crystal  space group  system  functional  remark  result
TaAs2  P6422  -  RPA@r2SCAN  doubtful: it includes the strain energy of another functional's geometry  formation enthalpy -0.1 eV atom⁻¹
NbMo3Ga2C2  #156  -  r2SCAN  -  interband ε2 at 3 eV 19; interband ε2 at 5 eV 9.5
OsTe2Cl12  P-1  -  r2SCAN+rVV10  -  largest magnetic moment from the spin density integrated over an atomic sphere 1.14 μB
Ni2Pd6Cu  #69  -  r2SCAN  -  saturation magnetization 0.34 T
Ti8ON3  #71  partner: Cu(111)  r2SCAN+rVV10  -  Wad on Cu(111) (r²SCAN+rVV10) 3.38 J/m2
Ti3Au2  #139  -  HSE12  -  calculated band gap 0.0 eV
SrBi2Ta2O9  #139  -  r2SCAN  -  per-atom electron population of the occupied O(2p) states 5.0; VBM-referenced center of mass of the occupied O 2p partial DOS -2.49 eV
SnV2O6  #162  -  r2SCAN  -  K0 225 GPa
Zr2AuZn  #123  (1 1 0) facet, t_film = 6.6 Å  r2SCAN+SOC  -  surface energy γ 1.6 J/m2
Sr3O2(AsO4)  #36  -  r2SCAN  -  net spin moment 0.0 μ_B/atom
InS  #187  -  r2SCAN+rVV10 shifted to the HSE06 gap  -  refractive index in the long-wavelength limit 2.57; ε_inf 6.59; refractive index at a wavelength of 589 nm 2.78; long-wavelength birefringence 0.131; birefringence at 589 nm 0.227; direct absorption edge (α = 1 μm⁻¹) 1.74 eV
BaLa2O4  #227  -  r2SCAN  -  formation energy relative to the convex hull 22 meV/atom; E_coh 6.45 eV atom⁻¹; ρ 5.51 g/cm3
La12Co6Sn  #204  -  r2SCAN  -  La 5d contribution to N(EF) in states per eV per La atom 0.54; La 4f contribution to N(EF) in states per eV per La atom 0.052; Co 3d contribution to N(EF) in states per eV per Co atom 0.49; Sn 5s contribution to N(EF) in states per eV per Sn atom 0.013; Sn 5p contribution to N(EF) in states per eV per Sn atom 0.18
WMoTeS3  #156  -  r2SCAN+rVV10  metallic, and in good metals electrons carry most of the heat  ratio of bulk to shear moduli (K/G) 1.49; longitudinal wave velocity 3.87 km/s; speed of sound (transverse waves) 2.30 km/s; Debye sound velocity vD 2.55 km/s; Debye temperature θD 281 K; theoretical minimum κL 0.65 W m⁻¹ K⁻¹
Y4O4S3  #38  n-type carriers  r2SCAN + SOC  -  thermoelectric power (TEP) at 300 K with doping of 1e+18 per cubic centimetre -504 μV/K; thermoelectric power (TEP) at 300 K with doping of 1e+19 per cubic centimetre -310 μV/K; thermoelectric power (TEP) at 300 K with doping of 1e+20 per cubic centimetre -145 μV/K; thermoelectric power (TEP) at 300 K with doping of 1e+21 per cubic centimetre -37 μV/K
Sr2NiFeO6  #225  -  r2SCAN+U  -  d(log moment)/d(log volume) 0.73; inverse volume compressibility 149 GPa
Ba2SrGa2As4  #12  -  r2SCAN+rVV10  -  atomic volume 28 A^3/atom
Ti4W2Ge5  #72  -  r2SCAN  -  per-atom electron population of the occupied Ge(4p) states 3.0; EF-referenced center of mass of the occupied Ge 4p partial DOS -3.91 eV
LuTa2Ge2  #139  -  r2SCAN  -  formation enthalpy -0.5 eV atom⁻¹
Y2(CN2)3  R-3c  at 300 K  r2SCAN  -  median vg of heat-carrying phonons 2.4 km/s
CaMgY2O8  Cm  -  LDA  doubtful: it includes the strain energy of another functional's geometry  formation enthalpy -2.8 eV atom⁻¹
L12 PtNi3  -  under biaxial strain of +2% in the (111) plane  TM  -  atomic volume 12 A^3/atom
BiAlTeO6  #149  -  HSE06  -  calculated band gap 3.9 eV
Sr3NdTi4O12  Pm  -  HSE06  4f levels left out  calculated band gap 0.0 eV
Ga2B2AsP3  Pm  on the lattice of Al2B2AsP3  PBEsol  without LO-TO splitting  ω_max(Γ) 692 1/cm
Cu3ZrSe4  #215  -  r2SCAN  -  unscreened free-carrier plasma energy ħω_p 2.19 eV; lowest volume plasmon energy Ep 15.18 eV; solar absorptivity of the opaque material 77 %; T_lum (film thickness 10 nm) 88 %; mean ε2 over 800–2500 nm (interband only, no Drude term) 3.5
GdPtGe2  #71  -  r2SCAN  -  average partial charge on gadolinium by Bader partitioning 1.62 e; average partial charge on platinum by Bader partitioning -1.32 e; average partial charge on germanium by Bader partitioning -0.15 e
Rh2TaIn  #47  -  r2SCAN  -  dNN(Rh–Ta) 2.74 Å; dNN(Rh–In) 2.83 Å
CaGa2S4  Fddd  Ga on Ca's site, site 8a at 0.12 0.12 0.12, in the growth that favours it most  r2SCAN with HSE06 band edges  -  defect formation energy E^f for a mid-gap Fermi level 1.23 eV
wurtzite GaN  -  H_i-H_i complex  r2SCAN  -  (+2/0) thermodynamic transition level above the valence band edge 1.19 eV
Pd3Pt5  #123  -  r2SCAN  -  unscreened free-carrier plasma energy ħω_p 7.15 eV; minimum principal-axis bare plasma energy ħω_p,min 6.77 eV; Q_LSP (−ε′/ε″) at 633 nm 1.1; solar absorptivity of the opaque material 21 %; T_lum (film thickness 10 nm) 19 %; width of the hyperbolic region 0.00 eV
CaMg5Se6  C2/m  (11-1) surface, ending in Se over 2 Mg, from the bulk band edges  HSE06  -  surface electron affinity χ 3.3 eV